DFT results

| crystal | space group | system | theory | remark | result | experimental value |
|---|---|---|---|---|---|---|
| Cu<sub>2</sub>MnGeS<sub>4</sub> | I-42m | - | r2SCAN meta-GGA | - | vibrational entropy at 50 K 28.0 J/(mol K); vibrational entropy at 100 K 80.8 J/(mol K); vibrational entropy at 200 K 174.4 J/(mol K); vibrational entropy at 298 K 243.2 J/(mol K); vibrational entropy at 600 K 375.2 J/(mol K); vibrational entropy at 1000 K 475.2 J/(mol K) | - |
| MgHfN<sub>2</sub> | R-3m | - | DFT (PBEsol) | - | lowest Γ-point phonon frequency excluding acoustic modes (imaginary reported as negative) 163.6 cm-1; linear CTE α<sub>avg</sub> (300 K) 8.348 ppm/°C; CTE perpendicular to c at 300 K 7.530 ppm/°C; linear expansion coefficient α<sub>∥c</sub> at 300 K 9.983 ppm/°C; Grüneisen parameter at 300 K 1.717; isobaric heat capacity C<sub>p</sub> at T = 300 K 76.88 J/(mol K) | - |
| NiCu<sub>3</sub> | Pmmm | - | PET-OMAD-S (machine-learned potential) | - | lowest Γ-point phonon frequency excluding acoustic modes (imaginary reported as negative) 123.7 cm-1; linear CTE α<sub>avg</sub> (300 K) 13.96 ppm/°C; Grüneisen parameter at 300 K 1.977; isobaric heat capacity C<sub>p</sub> at T = 300 K 95.52 J/(mol K); S_298.15 121.04 J/(mol K) | - |
| LaCu<sub>2</sub>In<sub>4</sub> | Pnma | - | r2SCAN meta-GGA | - | E_above_hull 31 meV per atom; cohesive energy per atom 3.38 eV atom⁻¹; D(E<sub>F</sub>) 0.31 per eV per atom; γ<sub>bare</sub> 5.11 mJ/(mol K²); volumetric mass density 7.96 g/cm3 | - |
| omega-phase zirconium | - | - | r²SCAN with the coupling to phonons | - | Sommerfeld coefficient γ (r2SCAN, SOC-corrected where applicable) 3.11 mJ/(mol K²) | Zr (P63/mmc): Sommerfeld coefficient = 2.8 mJ/(mol K²) (normal state, high-purity sample, low-temperature calorimetry) |
| Au8Zn3Al2 | Cmmm | - | r2SCAN meta-GGA | - | E_above_hull 34 meV per atom; cohesive energy per atom 3.23 eV atom⁻¹; D(E<sub>F</sub>) 0.30 per eV per atom; γ<sub>bare</sub> 9.4 mJ/(mol K²); volumetric mass density 13.56 g/cm3; heat of formation with spin-orbit effects included -0.238 eV atom⁻¹ | - |
| CaInGe | C2/m | - | r2SCAN meta-GGA | - | E_above_hull 55 meV per atom; cohesive energy per atom 3.31 eV atom⁻¹; D(E<sub>F</sub>) 0.23 per eV per atom; γ<sub>bare</sub> 1.59 mJ/(mol K²); volumetric mass density 5.14 g/cm3 | - |
| strontium selenide (SrSe) | P6<sub>3</sub>/mmc | - | PET-OMAD-S (machine-learned potential) | - | lowest Γ-point phonon frequency excluding acoustic modes (imaginary reported as negative) 81.18 cm-1; linear CTE α<sub>avg</sub> (300 K) 15.22 ppm/°C; CTE perpendicular to c at 300 K 14.16 ppm/°C; linear expansion coefficient α<sub>∥c</sub> at 300 K 17.36 ppm/°C; Grüneisen parameter at 300 K 1.474; isobaric heat capacity C<sub>p</sub> at T = 300 K 49.56 J/(mol K) | - |
| Sc<sub>2</sub>MgAg | Fm-3m | - | r2SCAN meta-GGA | - | E_above_hull 45 meV per atom; cohesive energy per atom 3.27 eV atom⁻¹; D(E<sub>F</sub>) 0.82 per eV per atom; γ<sub>bare</sub> 7.76 mJ/(mol K²); volumetric mass density 4.33 g/cm3 | - |
| iron (Fe) | P6/mmm | (11-20) face, 9.5 Å slab | PBEsol+DMFT | - | electronic specific heat coefficient 10.86 mJ/(mol K²) | - |
| ScNi<sub>2</sub>Al<sub>2</sub> | P4/nmm | (100) face, 3.8 Å slab | PBEsol+DMFT | - | electronic specific heat coefficient 6.815 mJ/(mol K²) | - |
| Y3Pt8Cu | R3m | - | r2SCAN meta-GGA | - | E_above_hull 48 meV per atom; cohesive energy per atom 6.10 eV atom⁻¹; D(E<sub>F</sub>) 0.53 per eV per atom; γ<sub>bare</sub> 14.9 mJ/(mol K²); volumetric mass density 14.43 g/cm3; heat of formation with spin-orbit effects included -0.945 eV atom⁻¹ | - |
| Ti<sub>4</sub>CoNiAs<sub>2</sub> | Pm | - | r2SCAN meta-GGA | - | E_above_hull 89 meV per atom; cohesive energy per atom 4.95 eV atom⁻¹; D(E<sub>F</sub>) 0.59 per eV per atom; γ<sub>bare</sub> 11.20 mJ/(mol K²); volumetric mass density 6.43 g/cm3 | - |
| arsenic(V) oxide (As<sub>2</sub>O<sub>5</sub>) | C2/c | - | a learned potential, harmonic, on a structure that the potential relaxed and DFT didn't | - | MLIP ratio of the top to the bottom of the first phonon gap (1 if gapless) 1.15; zero-point vibrational energy (ZPVE) from a machine-learning interatomic potential 87.3 meV per atom; vibrational entropy at 298 K from a machine-learning potential 102.2 J/(mol K) | As2O5 (P212121): standard entropy = 25.2 cal/(mol K) (298 K) |
| C11b Cr<sub>2</sub>Al | - | - | PBEsol+DMFT | - | electronic specific heat coefficient 9.897 mJ/(mol K²) | - |
| TiZnIn2 | P4/mmm | - | r2SCAN meta-GGA | - | E_above_hull 51 meV per atom; cohesive energy per atom 2.91 eV atom⁻¹; D(E<sub>F</sub>) 0.32 per eV per atom; γ<sub>bare</sub> 3.04 mJ/(mol K²); volumetric mass density 7.68 g/cm3 | - |
| CoSbAsO<sub>6</sub> | P-31c | - | r²SCAN+U | - | C<sub>V</sub> at 50 K 17.1 J/(mol K); C<sub>V</sub> at 100 K 54.0 J/(mol K); C<sub>V</sub> at 200 K 117.9 J/(mol K); C<sub>V</sub> at 298 K 158.4 J/(mol K); C<sub>V</sub> at 600 K 203.4 J/(mol K); C<sub>V</sub> at 1000 K 216.9 J/(mol K) | - |
| Cu<sub>6</sub>Sn<sub>5</sub> in which zinc replaces 4 of 10 tin atoms | - | - | r2SCAN meta-GGA | - | relative formation volume -1.12 %; energy of formation ΔE<sub>f</sub> -0.0137 eV/atom; formation energy relative to competing phases 0.054 eV/atom | - |
| La<sub>2</sub>YGa<sub>2</sub> | P4/mbm | - | r2SCAN meta-GGA | - | E_above_hull 32 meV per atom; cohesive energy per atom 4.11 eV atom⁻¹; D(E<sub>F</sub>) 1.02 per eV per atom; γ<sub>bare</sub> 11.95 mJ/(mol K²); volumetric mass density 5.85 g/cm3 | - |
| KEu<sub>2</sub>CuS<sub>6</sub> | Fddd | - | r2SCAN meta-GGA | - | E_above_hull 34 meV per atom; cohesive energy per atom 4.00 eV atom⁻¹; D(E<sub>F</sub>) 0.69 per eV per atom; γ<sub>bare</sub> 16.2 mJ/(mol K²); volumetric mass density 4.12 g/cm3 | - |
| Ge3Te4 | R-3m | - | r²SCAN+rVV10 | - | E_above_hull 29 meV per atom; cohesive energy per atom 3.20 eV atom⁻¹; D(E<sub>F</sub>) 0.61 per eV per atom; γ<sub>bare</sub> 10.15 mJ/(mol K²); volumetric mass density 6.34 g/cm3; heat of formation with spin-orbit effects included -0.030 eV atom⁻¹ | - |
| NbPtGa | P-6m2 | - | r2SCAN meta-GGA | - | E_above_hull 87 meV per atom; cohesive energy per atom 5.62 eV atom⁻¹; D(E<sub>F</sub>) 0.55 per eV per atom; γ<sub>bare</sub> 3.87 mJ/(mol K²); volumetric mass density 12.58 g/cm3; heat of formation with spin-orbit effects included -0.632 eV atom⁻¹ | - |
| Pt<sub>5</sub>Au<sub>3</sub> | Pmmm | - | r2SCAN meta-GGA | - | E_above_hull 61 meV per atom; cohesive energy per atom 4.77 eV atom⁻¹; D(E<sub>F</sub>) 0.97 per eV per atom; γ<sub>bare</sub> 18.32 mJ/(mol K²); volumetric mass density 20.23 g/cm3; heat of formation with spin-orbit effects included 0.048 eV atom⁻¹ | - |
| a-ZnO-SnO<sub>2</sub> (molar ratio 77:23) | - | - | r²SCAN+rVV10 | a learned potential made the glass | phonon entropy at 300 K 2.72 k_B per atom; zero point energy E<sub>ZP</sub> 60.4 meV per atom | - |